DFT results

* Co₂ZnSi (space group P4/mmm): DFT (r2SCAN) logarithmic derivative of the magnetic moment with respect to volume 3.32, modulus of hydrostatic compression 192 GPa
* V2CrPd (space group P4/mmm): DFT (r2SCAN) logarithmic derivative of the magnetic moment with respect to volume 2.99
* TiNi₆Ga (space group P4/mmm): DFT (r2SCAN) logarithmic derivative of the magnetic moment with respect to volume 1.76, modulus of hydrostatic compression 209 GPa
* ordered Ba₂.₅Sr₂.₅In (space group C2/m): DFT (r2SCAN) logarithmic derivative of the magnetic moment with respect to volume 0.56, modulus of hydrostatic compression 12.7 GPa
* Pd6AgAu (space group P4/mmm): DFT (r2SCAN) logarithmic derivative of the magnetic moment with respect to volume 11.6, modulus of hydrostatic compression 166 GPa
* CoHf₃Se₆ (space group R-3): DFT (r2SCAN) logarithmic derivative of the magnetic moment with respect to volume 0.17, modulus of hydrostatic compression 58.6 GPa